VSe (space group P6$_{3}$/mmc) by PW91 (remark: not the ground state) → magnetic moment 1.99 μB per formula unit
PuRuB$_{2}$ (space group Pnma) by r2SCAN meta-GGA → magnetic moment 4.29 μB per formula unit
LiHoTe2 (space group Fd-3m) by r2SCAN+rVV10 (remark: 4f moments left out) → net moment 0.00 μB/formula unit
Cu$_{2}$O(OH)F (space group Cc) by r2SCAN meta-GGA → total spin moment per formula unit 0.00 μB
Ag2GaAlO4 (space group P21/m) by r2SCAN meta-GGA → magnetic moment 0.00 μB/formula unit
Ca$_{3}$PCl$_{3}$ perovskite by r2SCAN+rVV10 → net magnetic moment 0.00 μB/formula unit
Sr$_{2}$CaAg$_{2}$ (space group P4/mbm) by r2SCAN meta-GGA → magnetic moment 0.00 μB per formula unit
Cu$_{2}$NiSiS$_{3}$Te (space group Cm) by r2SCAN+rVV10 (remark: another spin order may be lower) → magnetic moment per formula unit 1.97 μB
Rb$_{2}$ZnSiTe$_{4}$ (space group I-42m) by HSE06 hybrid DFT → total spin moment per formula unit 0.00 μB
Pu$_{2}$Pt$_{2}$Ga (space group P4/mbm) by DFT (PBEsol) (remark: not the ground state) → net moment 10.19 μB/formula unit
MnFe$_{5}$Ni$_{6}$ (space group Cmmm) by r2SCAN meta-GGA → M$_{tot}$ 22.20 μB per formula unit
Sc$_{5}$Se$_{8}$ (space group C2/m) by r2SCAN meta-GGA → total magnetic moment per formula unit 0.00 μB
Gd$_{3}$Pd$_{2}$Rh$_{4}$In$_{3}$ (space group Imm2) by HISS (remark: another spin order may be lower) → total magnetic moment 21.33 μB per formula unit
MoN2H2 (space group I-42d) by r2SCAN meta-GGA → magnetic moment per formula unit 0.00 μB
BaIr$_{2}$P$_{4}$ (space group I4/mmm) by r2SCAN meta-GGA → total magnetic moment 0.00 μB per formula unit
Ir$_{3}$GeSi$_{2}$ (space group Pnma) by r2SCAN meta-GGA → magnetic moment 0.00 μB/formula unit